1. Al₅GaP₄Sb₂ [Cm, #8]: r2SCAN meta-GGA ⟨dNN⟩ (Sb site, 4-fold coordination) 2.600 Å
2. Sr₂Sb₂O₇ [C2/m, #12]: HSE06 hybrid DFT ⟨dNN⟩ (Sb site, 4-fold coordination) 1.896 Å